DFT results

According to r2SCAN+rVV10, Br7 Cs1 Pb3 in C2/m, no. 12 has a modulus of elasticity in shear of 9.8 GPa, a Young's modulus of 26.0 GPa, a Poisson ratio of 0.32, a density ρ of 5.81 g cm⁻³, a K of 22.2 GPa and an A^U of 1.8. According to r2SCAN+rVV10, Nb1 S4 Tl3 in I-43m, no. 217 has a modulus of elasticity in shear of 6.8 GPa, a Young's modulus of 18.9 GPa, a Poisson ratio of 0.39, a density ρ of 6.22 g cm⁻³, a K of 27.8 GPa and an A^U of 11.